- In3Ag2Ba3 in C2/m: DFT-r2SCAN CIELAB lightness 80, a* value -2, CIELAB b* (+ yellow, − blue) 10, chroma (C*ab) 10
- CaRhIrP2 in C2/m: DFT-r2SCAN CIELAB lightness 70, a* value 0.00, CIELAB b* (+ yellow, − blue) -3, chroma (C*ab) 3
- Zr4Ta3 in P6/mmm: DFT-r2SCAN CIELAB lightness 81, a* value 3, CIELAB b* (+ yellow, − blue) 1, chroma (C*ab) 3
- CaPt2GaSn in P4/nmm: DFT-r2SCAN CIELAB lightness 82, a* value 2, CIELAB b* (+ yellow, − blue) 13, chroma (C*ab) 13
- Rh5La2B4 in Fmmm: DFT-r2SCAN CIELAB lightness 76, a* value 1, CIELAB b* (+ yellow, − blue) 7, chroma (C*ab) 7
- Co3Al in Pm-3m: DFT-r2SCAN CIELAB lightness 77, a* value 7, CIELAB b* (+ yellow, − blue) -2, chroma (C*ab) 8
- Rh2NiGe in Fmmm: DFT-r2SCAN CIELAB lightness 81, a* value 1, CIELAB b* (+ yellow, − blue) 1, chroma (C*ab) 1
- NbCe4O10 in R-3m: r²SCAN+U CIELAB lightness 55, a* value 1, CIELAB b* (+ yellow, − blue) -9, chroma (C*ab) 9
- Au4MnHf in P4/mmm: DFT-r2SCAN CIELAB lightness 74, a* value 0.00, CIELAB b* (+ yellow, − blue) 0.00, chroma (C*ab) 1
- Al4Ru in Cm: DFT-r2SCAN CIELAB lightness 76, a* value 0.00, CIELAB b* (+ yellow, − blue) -1, chroma (C*ab) 1
- AgCuScY in P4mm: DFT-r2SCAN CIELAB lightness 73, a* value -2, CIELAB b* (+ yellow, − blue) 13, chroma (C*ab) 13
- Ag2KCs2Br7 in I4/mmm: r²SCAN+rVV10 CIELAB lightness 30, a* value 29, CIELAB b* (+ yellow, − blue) 26, chroma (C*ab) 39
- MgNi2P in Pnma: DFT-r2SCAN CIELAB lightness 75, a* value 1, CIELAB b* (+ yellow, − blue) 5, chroma (C*ab) 5
- SrPdN in P42/mmc: DFT-r2SCAN CIELAB lightness 56, a* value 12, CIELAB b* (+ yellow, − blue) 2, chroma (C*ab) 12
- GaAuSc4C2 in P-6m2: DFT-r2SCAN CIELAB lightness 78, a* value -3, CIELAB b* (+ yellow, − blue) 1, chroma (C*ab) 3
- HfPdSn in P63mc: DFT-r2SCAN CIELAB lightness 75, a* value 1, CIELAB b* (+ yellow, − blue) 2, chroma (C*ab) 2
- Sc3HfAl8 in R3m: DFT-r2SCAN CIELAB lightness 84, a* value -2, CIELAB b* (+ yellow, − blue) 5, chroma (C*ab) 5
- ZnNiTi4 in P4/mmm: DFT-r2SCAN CIELAB lightness 81, a* value -5, CIELAB b* (+ yellow, − blue) 9, chroma (C*ab) 10
- Pt2Th in I4/mmm: DFT-r2SCAN CIELAB lightness 77, a* value 1, CIELAB b* (+ yellow, − blue) 4, chroma (C*ab) 4
- Mg3Ag4Al4 in Immm: DFT-r2SCAN CIELAB lightness 88, a* value 0.00, CIELAB b* (+ yellow, − blue) 3, chroma (C*ab) 3
- La2Cu7Al in P-4m2: DFT-r2SCAN CIELAB lightness 82, a* value 4, CIELAB b* (+ yellow, − blue) 7, chroma (C*ab) 7
- Au2Ge2Bi in I4/mmm: DFT-r2SCAN CIELAB lightness 90, a* value -2, CIELAB b* (+ yellow, − blue) 1, chroma (C*ab) 3
- Zn2AgMg2 in C2/c: DFT-r2SCAN CIELAB lightness 91, a* value 0.00, CIELAB b* (+ yellow, − blue) -1, chroma (C*ab) 1
- Hf2Pt3Zn2 in C2/m: DFT-r2SCAN CIELAB lightness 76, a* value -2, CIELAB b* (+ yellow, − blue) 9, chroma (C*ab) 9